r2SCAN with HSE06 band edges predicts that a U monovacancy (V(U)) in orthorhombic lead uranate [Pbcm] (growth conditions most conducive to defect formation) has a formation energy with Fermi level at valence band top (charge +2) of 5.68 eV, a formation energy with Fermi level at valence band top (charge -1) of 7.20 eV, a formation energy with Fermi level at valence band top (charge -2) of 8.28 eV, a formation energy with Fermi level at valence band top (charge -3) of 9.64 eV, a formation energy with Fermi level at valence band top (charge -4) of 10.44 eV and a formation energy with Fermi level at valence band top (charge -6) of 13.85 eV. DFT (PBEsol) gives rhombohedral KRhSe₂ [R-3m] (-2% uniaxial deformation along [0001]) a volume of 22 Å³/atom. DFT (r2SCAN) predicts that tetragonal Y₂MgNi₂ [P4/mbm] has an interband ε2 (0.5 eV) of 92, an interband ε2 (0.75 eV) of 50, an interband ε2 (1 eV) of 44, an interband ε2 (1.25 eV) of 34, an interband ε2 (1.5 eV) of 27 and an interband ε2 (2 eV) of 17. r2SCAN+rVV10 predicts that a-B₄₈N₄₄H₈ (at.%, density 2.924 g/cm³) (remark: a learned potential made the glass) has a Young's modulus of 461 GPa, a mean coordination of 3.69, a mean bond length of 1.544 Å, a formation energy of -0.791 eV/atom and a pressure of 9.3 GPa. r2SCAN+rVV10 predicts that orthorhombic RuOCl₂ [Immm] (T = 300 K) (remark: These force constants put the top of the spectrum at 860 cm⁻¹, where frozen waves give 912, so the fit is doubtful) has a lattice thermal conductivity (a) of 57 W/(m K), a lattice thermal conductivity (b) of 77 W/(m K) and a lattice thermal conductivity (c) of 2.5 W/(m K). DFT (r2SCAN) gives orthorhombic SrEr₂O₄ [Pnma] (T = 600 K) a median speed (heat carriers along the worst direction) of 2.0 km/s and a median lifetime (heat carriers along the worst direction) of 7.9 ps. DFT (r2SCAN) predicts that monoclinic Ce₈CoS₁₇ [C2/m] has an energy above hull of 45 meV/atom, a cohesive energy of 5.25 eV/atom and a density of 4.93 g/cm³. DFT (r2SCAN) gives Nd3Si2S8I [C2/c] (at 600 K) a lattice thermal conductivity within one 100 nm grain (a) of 0.51 W/(m K), a lattice thermal conductivity within one 100 nm grain (b) of 0.54 W/(m K) and a lattice thermal conductivity within one 100 nm grain (c) of 0.61 W/(m K). r2SCAN+U predicts that orthorhombic Cu₃NiO₆ [Cmmm] has a log moment slope with log volume of 0.30 and a hydrostatic bulk modulus of 179 GPa. DFT (r2SCAN) predicts that rhombohedral bismuth magnesium titanate [R3] has a refractive indices for light polarised (across c) of 2.437 and a refractive indices for light polarised (along c) of 2.329. DFT (r2SCAN) predicts that tetragonal Ti₂PtCu [I4/mmm] has an energy of formation of -0.5 eV/atom. DFT (r2SCAN) gives orthorhombic TaGa₂Ge₂ [Pnma] a volume of 18 Å³/atom. DFT (r2SCAN) gives tetragonal Ga₂SiS [I-42d] (T = 600 K) a lattice thermal conductivity (a) of 5.8 W/(m K), a lattice thermal conductivity (b) of 5.8 W/(m K) and a lattice thermal conductivity (c) of 6.0 W/(m K). hybrid DFT (HSE06) gives tetragonal MnV₄O₈(AsO₄)₃ [P-4] a calculated band gap with spin-orbit coupling of 2.72 eV. r2SCAN+rVV10 and r2SCAN predicts that triclinic MgH₂P₂O₆·4H₂O [P-1] has an electron Frohlich coupling of 2.92, an electron polaron binding of 255 meV, an electron polaron mass of 1.8 m_e, a hole Frohlich coupling of 6.20 and a mean longitudinal polar phonon of 84 meV. DFT (r2SCAN) gives monoclinic W₂Co₃Rh₃ [Pm] a resistivity times mean free path along worst axis of 24.5 ×10⁻¹⁶ Ω m². r2SCAN+U shifted to the HSE06 gap gives Ag2Mn3(P2O7)2 [P-1] a refractive index at long wavelengths of 1.75, an electronic permittivity of 3.05, a refractive index at 589 nm of 1.77, a birefringence at long wavelengths of 0.027, a birefringence at 589 nm of 0.029 and a Abbe number of 52. DFT (r2SCAN) predicts that Pt(311)/GaN(10-10) interface with Sb on the N site (0.67×10¹⁴ cm⁻²) (remark: a nearly equal site gives another shift; an idealized interface; this method failed its lab check on Si and Ge) has a segregation energy (from the interior of GaN) of -6.30 eV and a shift of the electron barrier (doped less clean) of -0.36 eV. r2SCAN shifted to the HSE06 gap gives monoclinic K₂ZnCr₂O₈·2H₂O [C2/c] an onset of direct absorption at 1 per μm of 4.29 eV, a calculated onset above band gap of 0.13 eV, an onset of direct absorption at 10 per μm of 4.35 eV, a direct absorption at 589 nm of 0.00 per μm and an efficiency of an ideal solar cell 0.5 μm thick by direct absorption of 0.0 %. DFT (r2SCAN) gives half-Heusler TiRhSb [F-43m] an electron Frohlich coupling of 0.314, an electron polaron binding of 11 meV, an electron polaron mass of 0.70 m_e, a hole Frohlich coupling of 0.385, a hole polaron binding of 13 meV and a hole polaron mass of 1.1 m_e. DFT (PBEsol) predicts that orthorhombic Ca₂BiSb₂ [Immm] (biaxially strained by +2.4% in the (100) plane) has a density of states within about 0.2 eV of the Fermi level of 0.432 states/eV per atom, an energy relative to the unstrained cell of 6.016 meV/atom and a mean in-plane stress, positive in tension of 1.321 GPa. HSE06 with spin–orbit coupling predicts that electrons in Ba4Bi2O [P21/m] has a Seebeck coefficient at 300 K (doping 1e+18 per cm³) of -259 μV/K, a Seebeck coefficient at 300 K (doping 1e+19 per cm³) of -105 μV/K, a Seebeck coefficient at 300 K (doping 1e+20 per cm³) of -60 μV/K and a Seebeck coefficient at 300 K (doping 1e+21 per cm³) of -13 μV/K. hybrid DFT (HSE06) predicts that rhombohedral Ba₃SbO₆ [R-3] has a sizes of the largest moments within atomic spheres (O) of 0.16 μB. DFT (r2SCAN) gives orthorhombic MnFe₂Ge₃ [Cmmm] a mean energy of a set of vacancies of 1.46 eV.